DFT results

InGeSbSe4 (#160); optB88-vdW; volume of the conventional unit cell (hexagonal axes): 559.3 Å³; number of formula units Z: 3
Cs5Ca10Br2Cl2F21 (#5); r²SCAN; volume of the conventional unit cell: 2990 Å³; number of atoms in the cell: 160
Ag6GeO4(SO4) (#141); HSE; volume of the conventional unit cell: 932.5 Å³; number of formula units Z: 4
Sr2RhH5 (#107); r²SCAN; volume of the conventional unit cell: 220.3 Å³; number of atoms in the cell: 16; volume per atom: 13.77 Å³
YZn3GaBi4 (Pm); r²SCAN+rVV10; volume of the conventional unit cell (Z = 8): 1842 Å³
UAu2 (#191); PET-OMat-S (machine-learned potential) (remark: not the ground state); volume of the conventional unit cell: 61.98 Å³; number of atoms in the cell: 3
Pd6Si2Ge (#143); GGA-PBEsol; volume of the conventional unit cell: 255.4 Å³; number of atoms in the cell: 18
Mg5Al6O14 (#10); r²SCAN; volume of the conventional unit cell: 233.2 Å³; number of atoms in the cell: 25
W2C (Pnnm); revTPSS; volume of the conventional unit cell (Z = 2): 73.61 Å³; volume per atom: 12.27 Å³
FeRhO3 (#194); r²SCAN+U; volume of the conventional unit cell: 106.8 Å³; number of formula units Z: 2; volume per atom: 10.68 Å³
ZrSnO4 (#13); GGA-PBEsol; volume of the conventional unit cell: 146.0 Å³; number of atoms in the cell: 12
Cd6STe5 (#12); GGA-PBEsol; volume of the conventional unit cell (24 atoms): 617.6 Å³